Simulation summary

At the r2SCAN level, CePdAl (space group P-62m) shows a magnetization M of 0.35 μB/atom.
According to HSE06+D3, YInTe3 (space group Cmc21) has a magnetization M of 0.00 μB/atom.